Computed values

At the r2SCAN+rVV10 level, La4GeSe2S (space group Imma) shows a convex hull distance ΔE_hull of 9 meV atom⁻¹, a cohesive energy of 5.74 eV/atom, a Fermi-level density of states of 0.41 per eV per atom, a γ_band of 7.68 mJ/(mol K²) and a density of 6.03 g cm⁻³.
According to r²SCAN, Cu2Se3 (space group Fdd2) has a convex hull distance ΔE_hull of 99 meV atom⁻¹, a cohesive energy of 3.14 eV/atom, a Fermi-level density of states of 0.35 per eV per atom, a γ_band of 4.10 mJ/(mol K²) and a density of 5.71 g cm⁻³.
According to r²SCAN, W2N (space group P6_3/mmc) has a convex hull distance ΔE_hull of 72 meV atom⁻¹, a cohesive energy of 7.16 eV/atom, a Fermi-level density of states of 0.53 per eV per atom, a γ_band of 3.75 mJ/(mol K²), a density of 17.44 g cm⁻³ and a formation energy with SOC of -0.237 eV/atom. Experimentally, W2N (cubic, Fm-3m) has a density of 17.8 g/cm³ (298 K). Experimentally, W2N (face centred cubic, Fm-3m) has a formation enthalpy of -71 kJ/mol.
At the r²SCAN level, MgHf2CoIr2Al2 (space group P-4m2) shows a convex hull distance ΔE_hull of 59 meV atom⁻¹, a cohesive energy of 5.83 eV/atom, a Fermi-level density of states of 0.36 per eV per atom, a γ_band of 6.80 mJ/(mol K²), a density of 11.65 g cm⁻³ and a formation energy with SOC of -0.757 eV/atom.
At the r²SCAN level, Sr2Pt4AuSn3 (space group P-4m2) shows a convex hull distance ΔE_hull of 46 meV atom⁻¹, a cohesive energy of 4.72 eV/atom, a Fermi-level density of states of 0.45 per eV per atom, a γ_band of 10.5 mJ/(mol K²), a density of 11 g cm⁻³ and a formation energy with SOC of -0.735 eV/atom.
At the r²SCAN level, Ca3Zn2Sn (space group Cmmm) shows a convex hull distance ΔE_hull of 138 meV atom⁻¹, a cohesive energy of 2.48 eV/atom, a Fermi-level density of states of 0.54 per eV per atom, a γ_band of 7.68 mJ/(mol K²), a density of 3.97 g cm⁻³ and a formation energy with SOC of -0.404 eV/atom.
At the r²SCAN level, NiPd (space group C2/m) shows a convex hull distance ΔE_hull of 44 meV atom⁻¹, a cohesive energy of 4.35 eV/atom, a Fermi-level density of states of 1.09 per eV per atom, a γ_band of 5.14 mJ/(mol K²) and a density of 10.62 g cm⁻³.
At the r²SCAN level, RhPd14Ag (space group Amm2) shows a convex hull distance ΔE_hull of 41 meV atom⁻¹, a cohesive energy of 4.08 eV/atom, a Fermi-level density of states of 1.11 per eV per atom, a γ_band of 41.8 mJ/(mol K²) and a density of 11.71 g cm⁻³.